Calculations on Mg2AgInS4 (Cm) with DFT-PBEsol yield a unit cell volume of 369.8 Å³, a number of atoms in the cell of 16 and a volume per atom of 23.11 Å³.
With DFT-r2SCAN, we obtain for BiGaO3 (R3c) a unit cell volume (hexagonal axes) of 363.7 Å³ and a number of formula units Z of 6.
Calculations on monoclinic AuBrF (No. 12) with rev-vdW-DF2 yield a unit cell volume of 536.2 Å³, a number of atoms in the cell of 24 and a volume per atom of 22.34 Å³.
With r2SCAN+rVV10, we obtain for monoclinic Rb₂Ge₂Se₅ (No. 8) a unit cell volume (36 atoms) of 1225 Å³.